Computed values

HSE06 hybrid DFT gives SrLaCoH6 (space group F-43m) (remark: another spin order may be lower) a net magnetic moment of 2.00 μB/formula unit.
HSE06 hybrid DFT gives Sr2RuRhO6 (space group R-3, #148) a net magnetic moment of 3.0 μB/formula unit.
r2SCAN+rVV10 predicts that Cs3Sc8Zr4O8N8 (space group P3, #143) has a net magnetic moment of 0.00 μB/formula unit.
r2SCAN meta-GGA predicts that α-CoC4N6 has a net magnetic moment of 3.00 μB/formula unit.
r2SCAN meta-GGA gives TbThAl4 (space group F-43m, #216) (remark: 4f moments left out) a net magnetic moment of 0.00 μB/formula unit.
r2SCAN meta-GGA gives SrAu4Zn (space group P-6m2) a net magnetic moment of 0.00 μB/formula unit.
r2SCAN meta-GGA predicts that LiCoCrF6 (space group P-31c) (remark: another spin order may be lower) has a net magnetic moment of 3.00 μB/formula unit.
r2SCAN+rVV10 predicts that VOCl (space group Pmmn, #59) has a net magnetic moment of 0.00 μB/formula unit.
DFT (PBEsol) predicts that Ir2Co3 (space group I4/mmm, #139) (remark: another spin order may be lower) has a net magnetic moment of 3.37 μB/formula unit.
r2SCAN meta-GGA predicts that MgPd12Au3 (space group P4/mmm, #123) has a net magnetic moment of 1.21 μB/formula unit.
r2SCAN meta-GGA gives Sc3MgCd4 (space group I4/mmm, #139) a net magnetic moment of 0.00 μB/formula unit.
r2SCAN meta-GGA predicts that La5IrGe2 (space group Pbam) has a net magnetic moment of 0.83 μB/formula unit.
r2SCAN+rVV10 gives Rb3K5Be8O12 (space group Pm, #6) a net magnetic moment of 0.00 μB/formula unit.
r2SCAN meta-GGA predicts that Ru2Os5B4 (space group R-3m) has a net magnetic moment of 0.00 μB/formula unit.
DFT (PBEsol) gives MnSn2TaO8 (space group Cmmm) (remark: other calculations of this phase find no net moment) a net magnetic moment of 4.00 μB/formula unit.
r2SCAN+U gives Fe2GeO5 (space group P-1, #2) a net magnetic moment of 0.00 μB/formula unit.